Computed values

| Crystal | Space group | System | Method | Result |
|---|---|---|---|---|
| Br₃Cd | C2 | - | GGA-PBEsol | lowest optical phonon at the zone centre (negative if imaginary) 23.85 cm⁻¹; mean electronic relative permittivity 3.804; long-wavelength refractive index (mean over directions) 1.950 |
| Mo₁₂PtSi₃ | Pmmm | - | HSE06 | density of states within about 0.4 eV of the Fermi level 0.404 states/eV per atom |
| C₉H₁₀Br₂N₂O₃ | P-1 | - | r2SCAN+rVV10 | gap slope with pressure -214 meV/GPa; calculated gap slope with log volume 2.36 eV; hydrostatic bulk modulus 11.1 GPa |
| PtTe | R-3m | (0001)-plane biaxial strain: +1.6%, cell clamped out of plane | rVV10 | lowest optical phonon at the zone centre (negative if imaginary) 76.23 cm⁻¹ |